Simulation summary

PBEsol predicts that NbGeSb (P4/nmm) has a cell volume (Z = 2) of 112.0 Å³.